Simulation summary

Task: estimate the BEEF-vdW result for Zr2Co (I4/mcm).
Answer: unit-cell volume (Z = 4) 222.1 Å³ and volume per atom 18.51 Å³

Task: estimate the HSE06 hybrid DFT result for Cd2Hg3Te5 (Imm2).
Answer: unit-cell volume (20 atoms) 707.0 Å³ and volume per atom 35.35 Å³

Task: estimate the SevenNet-0 (machine-learned potential) result for SnSiO4 (I-4).
Answer: unit cell volume 228.1 Å³ and number of formula units Z 2

Task: estimate the r2SCAN meta-GGA result for Cr5Se8 (C2/m).
Answer: unit cell volume 532.5 Å³ and number of formula units Z 2

Task: estimate the r2SCAN+D3(BJ)-ATM result for SrPdS2O (Cmcm).
Answer: cell volume (20 atoms) 368.7 Å³

Q: What does SOGGA give for HfTi2MoN4 (P2/m)?
A: The cell volume V (16 atoms) is 158.6 Å³ and the volume per atom is 9.911 Å³.

Q: What does r2SCAN meta-GGA give for Cu2Ge2O5 (P2/m)?
A: The unit-cell volume is 771.1 Å³ and the number of atoms in the cell is 72.

Q: What does r2SCAN meta-GGA give for K2Cd4MnO4(ClO4)(OH)8 (P1)?
A: The conventional cell volume is 411.2 Å³ and the number of formula units Z is 1.

Task: estimate the WC result for MgInGa4O8 (F-43m).
Answer: unit cell volume (Z = 4) 635.9 Å³

Task: estimate the SG4 result for BaPbAlBiO6 (F-43m).
Answer: cell volume V (40 atoms) 520.4 Å³

Q: What does PET-MAD-S 1.6 (machine-learned potential) give for MgCd2C3N6 (C2/m)?
A: The volume of the unit cell (Z = 2) is 297.2 Å³.

Task: estimate the r2SCAN meta-GGA result for BiCuGe2O6 (C2/c).
Answer: unit cell volume (Z = 4) 552.4 Å³

Q: What does MS2 give for NaMgSb (P4/nmm)?
A: The unit cell volume (Z = 2) is 162.3 Å³ and the volume per atom is 27.05 Å³.

Task: estimate the MACE-MPA-0+D3(BJ) (machine-learned potential) result for Sb2TeO6 (Aea2).
Answer: cell volume (36 atoms) 504.2 Å³ and volume per atom 14.00 Å³

Task: estimate the DFT (PBEsol) result for RbPtO6I (P312).
Answer: conventional cell volume 148.8 Å³, number of formula units Z 1 and volume per atom 16.53 Å³

Q: What does r2SCAN meta-GGA give for Cs4NaLi3Se4 (I-42m)?
A: The cell volume (24 atoms) is 728.5 Å³.